Formula  Space group  System  Functional  Remark  Result
BaMn(SO4)2  #148  temperature: 600 K  r2SCAN+U  -  wavenumber below which modes carry 50% of the heat in a polycrystal with 100 nm grains 55 cm^-1; wavenumber below which modes carry 90% of the heat in a polycrystal with 100 nm grains 168 cm^-1
Y2MnSe4  #227  -  r2SCAN+rVV10  -  average net Bader charge per Y atom 1.97 e; average net Bader charge per Mn atom 1.20 e; average net Bader charge per Se atom -1.28 e
ordered Ba0.9375Sr0.0625Zr0.25Ti0.75O3  #160  -  HSE06  -  volume per atom 13.3 Å3/atom
CoPtAl2  #26  at the lattice parameters of CoCuAl2  HSE06  -  magnetization M 0.32 μ_B/atom
Sr2Ge2Si  #12  -  r²SCAN  -  average QTAIM atomic volume of Sr 20.6 Å^3; average QTAIM atomic volume of Ge 31.0 Å^3; average QTAIM atomic volume of Si 27.5 Å^3
ordered MgHf0.5Ti0.5Rh2  #123  -  r²SCAN  -  reflectivity for light of wavelength 450 nm 49 %; reflectivity for light of wavelength 550 nm 36 %; reflectivity for light of wavelength 633 nm 50 %; reflectivity for light of wavelength 650 nm 54 %
Sr2Cu3O5  Cmmm  Br substituting for O (site 1 of 3), 10% Br  MS-PBEl  -  electronic density of states near the Fermi level (within about 0.4 eV) 0.157 states/eV per atom
VFe3Co  P21/m  -  r²SCAN  -  E_f -0.13 eV per atom
Y2BeO4  Pnma  -  r²SCAN  -  static dielectric constant κ 13.1
K2TaRuO6  #225  -  LDA  doubtful: it includes the strain energy of another functional's geometry  E_f -2.29 eV per atom
HfSnS2Te2  P3m1  -  PET-MAD-S 1.6 (machine-learned potential)  doubtful: it includes the strain energy of another functional's geometry  E_f -0.82 eV per atom
Ti2CuGa  #123  -  r²SCAN  -  reflectivity for light of wavelength 450 nm 50 %; reflectivity for light of wavelength 550 nm 47 %; reflectivity for light of wavelength 633 nm 51 %; reflectivity for light of wavelength 650 nm 52 %